First-principles data

With PET-OMAD-S (machine-learned potential), we obtain for the barium tin telluride BaSn₂Te₃ in P3̄m1 a unit cell volume (6 atoms) of 209.3 Å³. With MACE-MPA-0+D3(BJ) (machine-learned potential), we obtain for the copper indium aluminum oxide Cu₂InAlO₄ in P3̄m1 a unit cell volume of 95.58 Å³ and a number of formula units Z of 1. Calculations on TiNiAl₂ intermetallic in Fm3̄m with PET-OMat-S (machine-learned potential) yield a unit cell volume of 226.4 Å³ and a number of atoms in the cell of 16. Calculations on CaTiO3 in Imma with SevenNet-l3i5 (machine-learned potential) yield a unit cell volume (20 atoms) of 230.2 Å³. With hybrid DFT (HSE06), we obtain for C15 ScAl₂ in Fd3̄m a unit cell volume (Z = 8) of 433.4 Å³ and a volume per atom of 18.06 Å³. With PET-OMat-S (machine-learned potential), we obtain for C15 ZrZn₂ in Fd3̄m a unit cell volume of 406.9 Å³ and a number of atoms in the cell of 24. With DFT (r2SCAN), we obtain for Tc₂CoBe₃ intermetallic in P6₃/mmc a unit cell volume of 120.0 Å³, a number of atoms in the cell of 12 and a volume per atom of 10.00 Å³. Calculations on the cesium tin selenide Cs₂SnSe₃ in C2/m with MS2 yield a unit cell volume (Z = 4) of 992.9 Å³. Calculations on the yttrium zirconium phosphide Y₂Zr₆P₉ in P3̄1m with DFT (r2SCAN) yield a unit cell volume (Z = 1) of 351.6 Å³. With DFT (r2SCAN), we obtain for NiFe2VO6 in C2 a unit cell volume of 393.2 Å³ and a number of atoms in the cell of 40. Calculations on skutterudite cobalt triarsenide with HSE06+D3 yield a unit cell volume (32 atoms) of 522.9 Å³. With DFT (r2SCAN), we obtain for the scandium chromium iridium boride ScCrIr₂B₂ in Cmmm a unit cell volume of 149.9 Å³ and a number of atoms in the cell of 12. With DFT (LDA), we obtain for Ge₂Si₃ in R3m a unit cell volume (hexagonal axes) of 611.2 Å³ and a number of formula units Z of 6. Calculations on ordered In₀.₂₅Al₀.₅Ga₀.₂₅P₀.₇₅As₀.₂₅ in Amm2 with GFN1-xTB (tight binding) yield a unit cell volume (16 atoms) of 364.7 Å³. Calculations on ordered Mg₀.₅Zn₃.₅S₃O in P3m1 with DFT (PBEsol) yield a unit cell volume of 277.2 Å³ and a number of atoms in the cell of 16. Calculations on TiMo₃S₆Te₂ in P3m1 with r²SCAN+D3(BJ) yield a unit cell volume of 237.0 Å³, a number of formula units Z of 1 and a volume per atom of 19.75 Å³.